Computed values

| Crystal | Symmetry | Functional | Remark | Result |
|---|---|---|---|---|
| 15R-ZnS | - | Stillinger-Weber (force field) | - | unit cell volume (hexagonal axes) 592.4 Å³; number of formula units Z 15; volume per atom 19.75 Å³ |
| Hf3Ge2 | P4/mbm | r2SCAN | - | unit cell volume (10 atoms) 187.4 Å³ |
| RbCdInBr6 | P312 | PET-OMAD-S (machine-learned potential) | - | unit cell volume 326.4 Å³; number of atoms in the cell 9 |
| AgCuZnSiSe4 | I-4 | HSE12 | - | cell volume 367.1 Å³; number of formula units Z 2 |
| TiFe3Al2 | P4/mmm | r2SCAN | - | conventional cell volume (6 atoms) 73.92 Å³; volume per atom 12.32 Å³ |
| TaNbC2 | P-6m2 | rMS-RPBEl | - | conventional cell volume (4 atoms) 52.44 Å³ |
| kotulskite (PdTe) | P6_3/mmc | BEEF-vdW | - | cell volume (Z = 2) 90.57 Å³ |
| B4C | Cm | r²SCAN+rVV10 | - | volume of the unit cell 216.0 Å³; number of atoms in the cell 30 |
| CaAlF6 | Fm-3m | SevenNet-0 (machine-learned potential) | - | volume of the unit cell (32 atoms) 545.4 Å³ |
| Cs3Cu2I5 | Pnma | PBE0 | - | unit cell volume (Z = 4) 1801 Å³ |
| CuO | P3m1 | HSE06 | doubtful: a missing or small moment may come from starting with too little spin, or none | unit cell volume (12 atoms) 134.3 Å³ |
| MgZn4S5 | R3m | CHGNet 0.3.0 (machine-learned potential) | - | unit-cell volume (hexagonal axes) 624.3 Å³; number of formula units Z 3 |
| sodalite-type Ca4Al6O13 | - | HSE06 | - | unit cell volume 681.1 Å³; number of formula units Z 2 |
| CaSiO2 | P2_1 | r2SCAN | - | volume of the conventional unit cell 1187 Å³; number of atoms in the cell 80 |
| Ni2GeSi | Pmc2_1 | PBEsol | - | unit cell volume (8 atoms) 99.80 Å³ |
| Sc2FeVO6 | R3 | MACE-MPA-0 (machine-learned potential) | - | volume of the conventional unit cell (hexagonal axes) 340.4 Å³; number of atoms in the cell 30 |
| CoGa3 | P4_2/mnm | optB88-vdW | - | volume of the unit cell 255.2 Å³; number of formula units Z 4 |
| Ag2SiSe3 | P2_1/c | r2SCAN | - | volume of the conventional unit cell 585.1 Å³; number of atoms in the cell 24; volume per atom 24.38 Å³ |
| VMo3N4 | P-3m1 | LDA | - | unit-cell volume (Z = 1) 74.76 Å³ |
| Hf2ZrS4Se2 | Cm | HSE06+D3 | - | volume of the unit cell 429.1 Å³; number of atoms in the cell 18 |
| TlHCl2 | R-3m | BEEF-vdW | - | conventional cell volume (hexagonal axes) 423.6 Å³; number of formula units Z 3 |
| FeGa2Si | P6_3/mmc | HISS | - | unit cell volume (8 atoms) 103.6 Å³ |
| CuAl2-type In2Cu | - | PBEsol | - | cell volume 229.6 Å³; number of formula units Z 4 |
| NiSe | Cmcm | PBEsol | - | unit-cell volume 117.9 Å³; number of atoms in the cell 8; volume per atom 14.74 Å³ |